orthorhombic V4Y3TbO16 (C222); r²SCAN; E above hull: 0.0 meV atom⁻¹; mass density: 4.59 g cm⁻³
monoclinic Th2O8As2 (Cm); r²SCAN; E above hull: 58 meV atom⁻¹; E_coh per atom: 6.06 eV/atom; mass density: 6.70 g cm⁻³; ΔHf (incl. SOC): -2.697 eV/atom
triclinic C18H28FeN14O2Se2 (P-1); r2SCAN+rVV10; E above hull: 198 meV atom⁻¹; E_coh per atom: 4.54 eV/atom; mass density: 1.84 g cm⁻³
Na5LiCl6 (C2/m); r²SCAN; E above hull: 10 meV atom⁻¹; E_coh per atom: 3.31 eV/atom; mass density: 2.18 g cm⁻³
TcOF3 (P212121); r²SCAN; E above hull: 10 meV atom⁻¹; E_coh per atom: 4.48 eV/atom; mass density: 4.66 g cm⁻³
tetragonal ThNAt (P4/nmm); r2SCAN+rVV10; E above hull: 0.0 meV atom⁻¹; mass density: 9.21 g cm⁻³; ΔHf (incl. SOC): -1.867 eV/atom
rhombohedral SnEu3I8 (R-3m); r2SCAN+rVV10; E above hull: 10 meV atom⁻¹; E_coh per atom: 3.37 eV/atom; mass density: 5.14 g cm⁻³; ΔHf (incl. SOC): -1.491 eV/atom
trigonal W2RbCs3S8 (P-3m1); r2SCAN+rVV10; E above hull: 64 meV atom⁻¹; E_coh per atom: 4.33 eV/atom; mass density: 3.83 g cm⁻³; ΔHf (incl. SOC): -1.135 eV/atom
KMnPuSe3 (Cmcm); r2SCAN+rVV10; E above hull: 20 meV atom⁻¹; E_coh per atom: 4.21 eV/atom; mass density: 5.63 g cm⁻³; ΔHf (incl. SOC): -1.500 eV/atom
tetragonal HgCs2Cl2F2 (I4/mmm); r2SCAN+rVV10; E above hull: 0.0 meV atom⁻¹; E_coh per atom: 3.09 eV/atom; mass density: 5.10 g cm⁻³; ΔHf (incl. SOC): -2.128 eV/atom
monoclinic TlLaS2O6 (C2/c); r²SCAN; E above hull: 100 meV atom⁻¹; E_coh per atom: 4.86 eV/atom; mass density: 4.85 g cm⁻³; ΔHf (incl. SOC): -1.942 eV/atom
triclinic InSr2S4 (P-1); r2SCAN+rVV10; E above hull: 34 meV atom⁻¹; E_coh per atom: 4.37 eV/atom; mass density: 3.95 g cm⁻³
monoclinic CrCsCl3 (C2/c); r2SCAN+U+rVV10; E above hull: 0.0 meV atom⁻¹; mass density: 3.53 g cm⁻³
monoclinic Nb2CoCa3O9 (P2_1/c); r2SCAN+U; E above hull: 0.0 meV atom⁻¹; mass density: 4.71 g cm⁻³
monoclinic OsAsSe (P2_1/c); r²SCAN; E above hull: 23 meV atom⁻¹; E_coh per atom: 4.80 eV/atom; mass density: 10.68 g cm⁻³; ΔHf (incl. SOC): -0.283 eV/atom; vs observed: density 10.77 g/cm³ (arsenopyrite type, 298 K, X-ray density)
monoclinic Ni2MgO4 (Cm); r2SCAN+U; E above hull: 44 meV atom⁻¹; mass density: 4.92 g cm⁻³